Simulation summary

## monoclinic Ga8Ni3CoCa4 in Cm
r²SCAN results
unit cell volume (Z = 2): 574.9 Å³

## rhombohedral Cu4Zn2Ni in R3m
r²SCAN results
unit cell volume (hexagonal axes): 250.0 Å³
number of formula units Z: 3